Q: What does r²SCAN give for Nb2Rh3Pt (space group #65)?
A: The hull distance is 50 meV/atom, the atomisation energy per atom is 6.38 eV atom⁻¹, the total DOS at the Fermi energy is 0.77 per eV per atom, the γ_band is 10.80 mJ/(mol K²), the mass density is 12.6 g/cm3 and the formation energy E_f calculated with spin–orbit coupling (SOC) is -0.572 eV atom⁻¹.

Task: estimate the r²SCAN result for La2MgNi4Sn3 (space group #115).
Answer: hull distance 25 meV/atom, atomisation energy per atom 4.30 eV atom⁻¹, total DOS at the Fermi energy 0.65 per eV per atom, γ_band 15.4 mJ/(mol K²), mass density 7.36 g/cm3 and formation energy E_f calculated with spin–orbit coupling (SOC) -0.503 eV atom⁻¹

Q: What does r²SCAN give for La3PdIn12 (space group #123)?
A: The hull distance is 73 meV/atom, the atomisation energy per atom is 3.27 eV atom⁻¹, the total DOS at the Fermi energy is 0.47 per eV per atom, the γ_band is 17.6 mJ/(mol K²) and the mass density is 7.72 g/cm3.

Task: estimate the r²SCAN result for YGaSn2 (space group #139).
Answer: hull distance 81 meV/atom, atomisation energy per atom 3.82 eV atom⁻¹, total DOS at the Fermi energy 0.30 per eV per atom, γ_band 2.88 mJ/(mol K²), mass density 6.96 g/cm3 and formation energy E_f calculated with spin–orbit coupling (SOC) -0.449 eV atom⁻¹

Task: estimate the r²SCAN result for NaCuSe3 (space group #15).
Answer: hull distance 78 meV/atom, atomisation energy per atom 2.93 eV atom⁻¹, total DOS at the Fermi energy 0.30 per eV per atom, γ_band 3.55 mJ/(mol K²) and mass density 4.57 g/cm3

Task: estimate the r²SCAN result for SrAu2In4 (space group #65).
Answer: hull distance 79 meV/atom, atomisation energy per atom 3.04 eV atom⁻¹, total DOS at the Fermi energy 0.31 per eV per atom, γ_band 5.18 mJ/(mol K²), mass density 8.92 g/cm3 and formation energy E_f calculated with spin–orbit coupling (SOC) -0.438 eV atom⁻¹

Q: What does r²SCAN give for Y2CoAu (space group #123)?
A: The hull distance is 35 meV/atom, the atomisation energy per atom is 4.62 eV atom⁻¹, the total DOS at the Fermi energy is 0.50 per eV per atom, the γ_band is 4.72 mJ/(mol K²), the mass density is 8.44 g/cm3 and the formation energy E_f calculated with spin–orbit coupling (SOC) is -0.538 eV atom⁻¹.

Task: estimate the r2SCAN+rVV10 result for Y6CoBi2 (space group #44).
Answer: hull distance 13 meV/atom, atomisation energy per atom 4.58 eV atom⁻¹, total DOS at the Fermi energy 0.47 per eV per atom, γ_band 9.90 mJ/(mol K²), mass density 6.71 g/cm3 and formation energy E_f calculated with spin–orbit coupling (SOC) -0.543 eV atom⁻¹

Task: estimate the r2SCAN+U result for NiMn7(PO4)12 (space group #1).
Answer: hull distance 110 meV/atom, total DOS at the Fermi energy 0.30 per eV per atom, γ_band 48.3 mJ/(mol K²) and mass density 3.40 g/cm3

Task: estimate the r²SCAN result for Ca2CeNbN4 (space group P2/m).
Answer: hull distance 71 meV/atom, atomisation energy per atom 5.63 eV atom⁻¹, total DOS at the Fermi energy 0.41 per eV per atom, γ_band 7.68 mJ/(mol K²) and mass density 5.57 g/cm3

Q: What does r²SCAN give for FeNi2 (space group #8)?
A: The hull distance is 92 meV/atom, the atomisation energy per atom is 4.69 eV atom⁻¹, the total DOS at the Fermi energy is 0.79 per eV per atom, the γ_band is 5.61 mJ/(mol K²) and the mass density is 8.74 g/cm3.
When FeNi2 (awaruite, Pm-3m) is measured, the density is 8.1 g/cm³ (natural mineral, specific gravity, minor Co, S and SiO2).

Q: What does r2SCAN+rVV10 give for Zr3Bi2 (space group #62)?
A: The hull distance is 37 meV/atom, the atomisation energy per atom is 5.06 eV atom⁻¹, the total DOS at the Fermi energy is 0.54 per eV per atom, the γ_band is 6.35 mJ/(mol K²), the mass density is 9.26 g/cm3 and the formation energy E_f calculated with spin–orbit coupling (SOC) is -0.425 eV atom⁻¹.

Task: estimate the r2SCAN+rVV10 result for potassium hexabromoiridate(IV) (K2IrBr6) (space group #225).
Answer: hull distance 8 meV/atom, atomisation energy per atom 3.12 eV atom⁻¹, total DOS at the Fermi energy 0.52 per eV per atom, γ_band 10.98 mJ/(mol K²), mass density 4.74 g/cm3 and formation energy E_f calculated with spin–orbit coupling (SOC) -1.096 eV atom⁻¹

Q: What does r²SCAN give for CoRuIr6 (space group #123)?
A: The hull distance is 9 meV/atom, the atomisation energy per atom is 6.74 eV atom⁻¹, the total DOS at the Fermi energy is 0.75 per eV per atom, the γ_band is 14.16 mJ/(mol K²), the mass density is 19.77 g/cm3 and the formation energy E_f calculated with spin–orbit coupling (SOC) is -0.030 eV atom⁻¹.

Task: estimate the r²SCAN result for Ca2YZn6 (space group #191).
Answer: hull distance 35 meV/atom, atomisation energy per atom 2.23 eV atom⁻¹, total DOS at the Fermi energy 0.72 per eV per atom, γ_band 15.30 mJ/(mol K²) and mass density 4.97 g/cm3

Task: estimate the r²SCAN result for YCu2P2 (space group #164).
Answer: hull distance 0.0 meV/atom, atomisation energy per atom 4.57 eV atom⁻¹, total DOS at the Fermi energy 0.46 per eV per atom, γ_band 5.45 mJ/(mol K²) and mass density 5.49 g/cm3

Q: What does r2SCAN+rVV10 give for Pa2CCl2 (space group #166)?
A: The hull distance is 0.0 meV/atom, the atomisation energy per atom is 6.27 eV atom⁻¹, the total DOS at the Fermi energy is 0.40 per eV per atom, the γ_band is 4.65 mJ/(mol K²), the mass density is 8.45 g/cm3 and the formation energy E_f calculated with spin–orbit coupling (SOC) is -1.479 eV atom⁻¹.

Q: What does r²SCAN give for Mg14TiCu (space group P-6m2)?
A: The hull distance is 78 meV/atom, the atomisation energy per atom is 1.98 eV atom⁻¹, the total DOS at the Fermi energy is 0.40 per eV per atom, the γ_band is 15.2 mJ/(mol K²) and the mass density is 2.22 g/cm3.

Task: estimate the r²SCAN result for Hf4AuC2 (space group #63).
Answer: hull distance 41 meV/atom, atomisation energy per atom 7.12 eV atom⁻¹, total DOS at the Fermi energy 0.38 per eV per atom, γ_band 6.30 mJ/(mol K²), mass density 13.78 g/cm3 and formation energy E_f calculated with spin–orbit coupling (SOC) -0.841 eV atom⁻¹

Task: estimate the r²SCAN result for Pd3Pt4Au2 (space group #156).
Answer: hull distance 98 meV/atom, atomisation energy per atom 4.62 eV atom⁻¹, total DOS at the Fermi energy 1.17 per eV per atom, γ_band 24.75 mJ/(mol K²), mass density 17.39 g/cm3 and formation energy E_f calculated with spin–orbit coupling (SOC) 0.029 eV atom⁻¹

Task: estimate the r²SCAN result for ScZr5Ni6 (space group #71).
Answer: hull distance 112 meV/atom, atomisation energy per atom 5.38 eV atom⁻¹, total DOS at the Fermi energy 0.85 per eV per atom, γ_band 24.1 mJ/(mol K²) and mass density 7.30 g/cm3

Q: What does r2SCAN+rVV10 give for Ba2Cu2Ga (space group #166)?
A: The hull distance is 29 meV/atom, the atomisation energy per atom is 3.33 eV atom⁻¹, the total DOS at the Fermi energy is 0.57 per eV per atom, the γ_band is 6.75 mJ/(mol K²) and the mass density is 5.24 g/cm3.

Q: What does r²SCAN give for MoSi2-type Ti2Pd?
A: The hull distance is 0.0 meV/atom, the atomisation energy per atom is 4.94 eV atom⁻¹, the total DOS at the Fermi energy is 0.58 per eV per atom, the γ_band is 4.08 mJ/(mol K²) and the mass density is 7.03 g/cm3.

Task: estimate the r²SCAN result for BiMn2Se4 (space group Cmcm).
Answer: hull distance 52 meV/atom, atomisation energy per atom 3.34 eV atom⁻¹, total DOS at the Fermi energy 0.29 per eV per atom, γ_band 4.83 mJ/(mol K²), mass density 6.66 g/cm3 and formation energy E_f calculated with spin–orbit coupling (SOC) -0.613 eV atom⁻¹

Q: What does r²SCAN give for Y2MgInC (space group #123)?
A: The hull distance is 71 meV/atom, the atomisation energy per atom is 4.45 eV atom⁻¹, the total DOS at the Fermi energy is 0.60 per eV per atom, the γ_band is 7.00 mJ/(mol K²) and the mass density is 5.03 g/cm3.

Task: estimate the r2SCAN+rVV10 result for LaSiBr (space group P-3m1).
Answer: hull distance 0.0 meV/atom, atomisation energy per atom 5.00 eV atom⁻¹, total DOS at the Fermi energy 0.28 per eV per atom, γ_band 1.98 mJ/(mol K²) and mass density 4.97 g/cm3

Task: estimate the r²SCAN result for Y5Fe2B6 (space group #166).
Answer: hull distance 2 meV/atom, atomisation energy per atom 5.60 eV atom⁻¹, total DOS at the Fermi energy 0.38 per eV per atom, γ_band 11.4 mJ/(mol K²) and mass density 5.11 g/cm3

Task: estimate the r²SCAN result for BaPt2GaGe (space group I4mm).
Answer: hull distance 89 meV/atom, atomisation energy per atom 4.83 eV atom⁻¹, total DOS at the Fermi energy 0.46 per eV per atom, γ_band 5.45 mJ/(mol K²), mass density 10.07 g/cm3 and formation energy E_f calculated with spin–orbit coupling (SOC) -0.780 eV atom⁻¹

Q: What does r²SCAN give for Na5Cd3F12 (space group #189)?
A: The hull distance is 43 meV/atom, the atomisation energy per atom is 3.51 eV atom⁻¹, the total DOS at the Fermi energy is 0.50 per eV per atom, the γ_band is 23.4 mJ/(mol K²) and the mass density is 4.18 g/cm3.

Q: What does r²SCAN give for YAgGa2Al2 (space group #164)?
A: The hull distance is 81 meV/atom, the atomisation energy per atom is 3.64 eV atom⁻¹, the total DOS at the Fermi energy is 0.17 per eV per atom, the γ_band is 2.34 mJ/(mol K²) and the mass density is 5.83 g/cm3.

Task: estimate the r²SCAN result for Hf2Si (space group I4/mcm).
Answer: hull distance 0.0 meV/atom, atomisation energy per atom 6.59 eV atom⁻¹, total DOS at the Fermi energy 0.38 per eV per atom, γ_band 2.70 mJ/(mol K²), mass density 11.51 g/cm3 and formation energy E_f calculated with spin–orbit coupling (SOC) -0.791 eV atom⁻¹
As measured, it has a density of 11.7 g/cm³ (C16, X-ray density) and a formation enthalpy of -190 kJ/mol, or -0.65 eV/atom (298 K).

Task: estimate the r2SCAN+rVV10 result for Ag3Pd3Te8 (space group R-3m).
Answer: hull distance 111 meV/atom, atomisation energy per atom 3.20 eV atom⁻¹, total DOS at the Fermi energy 0.69 per eV per atom, γ_band 23.0 mJ/(mol K²), mass density 7.31 g/cm3 and formation energy E_f calculated with spin–orbit coupling (SOC) -0.139 eV atom⁻¹